Computed values

formula	symmetry	functional	result	experiment
ZrTi2Tc2	I4/mmm, #139	r2SCAN with the coupling to phonons	electronic specific heat coefficient γ calculated with r2SCAN 15.82 mJ/(mol K²)	-
KAg3Se2	C2/m, #12	r2SCAN	total magnetic moment per atom 0.00 Bohr magnetons per atom	-
Na2Ca2N	P-3m1, #164	optB86b-vdW	E_form -0.54 eV/atom	-
wurtzite zinc(II) selenide	P6_3mc, #186	PBEsol	theoretical smallest direct gap 1.274 eV	band gap = 2.8 eV (wurtzite, 300 K, direct)